Calculated properties

[DFT (r2SCAN)] Ti₃Mo₂Si₃ (space group Amm2): magnetization M = 0.05 μB/atom
[DFT (r2SCAN)] Pd₃Cu₄Ag (space group Im3̄m): formation energy per atom = -0.10 eV atom⁻¹
[hybrid DFT (HSE06)] Na4SiS4 (space group P-421c): calculated band gap = 3.92 eV
[r2SCAN+rVV10] C₃H₄BrCdN₃S (space group P2₁/c): density-of-states mass of conduction electrons = 2.5 m₀, NC (300 K) = 9.7e+19 per cm³, gap to the next-higher conduction band = 0.13 eV, effective hole mass = 2.9 m₀, hole density-of-states effective mass = 5.4 m₀, valence band effective density of states Nv at 300 K = 3.1e+20 per cm³
[DFT (r2SCAN)] KLiZrS3 (space group P21/m): convex hull distance ΔE_hull = 11 meV atom⁻¹, atomization energy per atom = 4.56 eV atom⁻¹, volumetric mass density = 2.78 g/cm3
[r2SCAN+D3(BJ)] CdCN₂ (cadmium carbodiimide) (space group I4̄2d), (110)-oriented surface, film 13.8 angstroms in thickness: surface ionisation energy = 6.13 eV
[DFT (r2SCAN)] Zn₂SnSiAs₄ (space group I4̄): convex hull distance ΔE_hull = 7 meV atom⁻¹, atomization energy per atom = 3.06 eV atom⁻¹, volumetric mass density = 5.14 g/cm3, ΔHf (incl. SOC) = -0.262 eV atom⁻¹
[DFT-PBEsol] TiPtHg (space group P4/nmm), +1.2% shear strain between [100] and [001]: softest optical mode frequency at q = 0 (negative if unstable) = 48.68 cm^-1